First-principles data

1. BaCu2F8 (space group C2), at 300 K: r2SCAN meta-GGA frequency below which heat is carried (50%) 35 cm-1, frequency below which heat is carried (90%) 128 cm-1
2. Ti5NiN (space group Fd-3m): r2SCAN meta-GGA density 5.35 g/cm³, energy above competing phases 143 meV/atom, cohesive energy 5.31 eV/atom, states at Fermi level 0.96 per eV per atom
3. RbAg3Te2 (space group C2/m): r²SCAN+rVV10 shifted to the HSE06 gap refractive index at long wavelengths 2.86, electronic permittivity 8.19, refractive index at 589 nm 3.19, birefringence at long wavelengths 0.161, birefringence at 589 nm 0.532, onset of direct absorption at 1 per μm 1.24 eV
4. Sn5InAg3Au3Pd3 (space group R3): r2SCAN meta-GGA volume 20.5 Å³ per atom
5. ordered Sr0.5Ca0.5O2 (space group C2), conduction-band electrons: r²SCAN + spin-orbit coupling highest power factor over relaxation time (300 K) 13 ×10¹⁰ W/(m K² s), highest power factor over relaxation time (600 K) 32 ×10¹⁰ W/(m K² s), highest power factor over relaxation time (900 K) 48 ×10¹⁰ W/(m K² s)
6. Pt2PdCoO6 (space group Cmmm): r²SCAN+U and HSE06 strongest infrared line 617 cm-1, strongest infrared line's intensity 1471 km/mol, total infrared intensity 3789 km/mol, highest polar longitudinal frequency 735 cm-1
7. Tl5KBr6 (space group C2/m): r²SCAN+rVV10 field gradient Vzz (K) 0.13 ×10²¹ V/m², field gradient's asymmetry (K) 0.02, quadrupole coupling size (K) 0.189 MHz, highest NQR line (K) 0.095 MHz
8. PbSi5 (space group C2/m), +2.4% biaxial strain in the (001) plane, other dimensions held: r2SCAN meta-GGA lowest optical phonon at the zone centre (negative if imaginary) 43.42 cm⁻¹
9. La3Sc5O12 (space group Ia-3d): r2SCAN meta-GGA electrons per atom (filled shells, La 5d) 1.1, band centre from the valence band top (filled shells, La 5d) -1.97 eV, electrons per atom (filled shells, La 4f) 0.2, band centre from the valence band top (filled shells, La 4f) -1.02 eV, electrons per atom (filled shells, Sc 3d) 1.2, band centre from the valence band top (filled shells, Sc 3d) -1.79 eV
10. RuTlH2F8 (space group C2/m): r²SCAN+rVV10 volume 14.0 Å³ per atom
11. Li2Cu2TeO6 (space group C2/m): r2SCAN meta-GGA elastic constant (C44) 25.9 GPa, elastic constant (C55) 33.1 GPa, elastic constant (C66) 65.3 GPa, elastic constant (C15) 11.5 GPa, elastic constant (C25) -7.5 GPa, elastic constant (C35) -9.5 GPa
12. Pt12FeV3 (space group P4/mmm): r2SCAN meta-GGA energy of formation -0.47 eV per atom
13. OsGdB2 (space group Pnma): r2SCAN meta-GGA states at Fermi level with spin-orbit coupling 0.34 per eV per atom
14. Mo15Sn3Se19 (space group P21/m): r2SCAN meta-GGA energy of formation -0.56 eV per atom
15. (10-10) ZnY6Ge2S14 surface (space group P3), top layer S, then S and Y: r2SCAN meta-GGA mean surface energy 0.67 J/m², filled surface states above valence top 0.43 eV, mean tensile surface stress averaged over directions 1.5 N/m
16. Ag2RbSbS4 (space group I-42m): r²SCAN+rVV10 energy of formation -0.48 eV per atom
17. Ni5Pd2Fe (space group I4/mmm), at 6 GPa: r²SCAN+rVV10 net moment 0.87 μB per atom
18. Nb2WRh9 (space group P4/mmm): r2SCAN meta-GGA reflectance (450 nm) 69 %, reflectance (550 nm) 66 %, reflectance (633 nm) 63 %, reflectance (650 nm) 64 %
19. ZnCo3Zr4 (space group Pmm2): r2SCAN meta-GGA plasma frequency 2.10 eV, rms Fermi velocity 2.23 ×10⁵ m/s, resistivity times mean free path 27.0 ×10⁻¹⁶ Ω m², lowest plasma frequency 1.69 eV, highest plasma frequency 2.36 eV, resistivity times mean free path along best axis 22.3 ×10⁻¹⁶ Ω m²
20. AgCa3O4 (space group Pm-3m): r2SCAN meta-GGA wavelength (dip in reflectance) 560 nm, reflectance (dip in reflectance) 1 %
21. Zr3GeO8 (space group P-43m): Boltzmann equation in r²SCAN share of the lattice thermal conductivity that is tunnelling between modes at 300 K by the Boltzmann equation in r2SCAN 5.48 %, ratio of the best direction's lattice thermal conductivity to the worst's at 300 K by the Boltzmann equation in r2SCAN 1.00, lattice thermal conductivity in its worst direction at 300 K by the Boltzmann equation in r2SCAN 7.65 W/(m K), mean width of the phonons, as a share of their frequency, at 300 K by the Boltzmann equation in r2SCAN 1.66 %, mean lattice thermal conductivity at 300 K by the Boltzmann equation in r2SCAN 7.65 W/(m K), mean lattice thermal conductivity in r2SCAN at 300 K in grains of 20 nm 3.67 W/(m K)
22. W5Ta6Ti (space group Immm): r²SCAN+rVV10 bulk modulus 243 GPa
23. Ba4ZrAs4 (space group P42/nmc): r²SCAN+rVV10 elastic constant (C11) 59.5 GPa, elastic constant (C12) 34.5 GPa, elastic constant (C13) 29.7 GPa, elastic constant (C33) 53.6 GPa, elastic constant (C44) 15.6 GPa, elastic constant (C66) 29.6 GPa
24. C32H26N2O12 (space group P-1): r²SCAN+rVV10 mean Bader charge (C) 0.38 e, mean Bader charge (H) 0.18 e, mean Bader charge (O) -1.20 e, mean Bader charge (N) -1.26 e
25. In2SrN2 (space group P63/mmc): r2SCAN meta-GGA calculated band gap 0.62 eV
26. Mg2BaO3 (space group Immm), at 600 K: r2SCAN meta-GGA median free path (heat carriers) 3.6 nm, median speed (heat carriers) 3.3 km/s, median lifetime (heat carriers) 1.4 ps
27. BaAsF5 (space group P-1): r2SCAN meta-GGA field gradient Vzz (Ba) -6.08 ×10²¹ V/m², field gradient's asymmetry (Ba) 0.68, quadrupole coupling size (Ba) 34.7 MHz, highest NQR line (Ba) 18.7 MHz, field gradient Vzz (As) -23.3 ×10²¹ V/m², field gradient's asymmetry (As) 0.15
28. SnPtBa2O6 (space group R-3m): r2SCAN meta-GGA energy above hull 64 meV/atom, cohesive energy 5.04 eV/atom, density 7.79 g/cm³, formation energy with spin-orbit coupling -2.046 eV/atom
29. Sr2Pt4Bi3Sb (space group P-4m2): r²SCAN+rVV10 absorption of a small sphere in water (400 to 700 nm) 22 μm²/μm³, absorption of a small sphere in water (700 to 1350 nm) 7.0 μm²/μm³
30. ZrHf2 (space group I4/mmm): r2SCAN meta-GGA calculated band gap 0.00 eV
31. TeSO5 (space group P-1): r²SCAN+rVV10 electron mass (at 13° from the normal to the ac plane) 4.0 m_e, electron mass (at 13° from a) 8.1 m_e, electron mass (at 13° from the normal to the ab plane) 12 m_e
32. Cu3Li (space group Pm-3m), +3.6% shear strain between [110] and [001]: rev-vdW-DF2 energy relative to the unstrained cell 2.700 meV/atom, shear stress 2.109 GPa